First-principles data

crystal & symmetry & case & functional & mean atomic volume [A^3/atom] \\
\hline
Ba2CPNIBr & Pm & - & r²SCAN & 32.7 \\
ScTaN2 & P63/mmc & - & r²SCAN & 10.7 \\
rhombohedral SrCa6O(PO4)4 & R-3m & - & r²SCAN & 12.8 \\
trigonal GaB2P2Sb & P3m1 & at 5 GPa & r²SCAN & 16.0 \\